Calculated properties

La2YMgO5Cl (space group P21/c); r2SCAN+rVV10; magnetic moment: 0.0 μB/atom
Cr2NbO6 (chromium niobium oxide) (space group P21); r2SCAN+U (remark: the magnetic order is undecided); magnetic moment: 0.6 μB/atom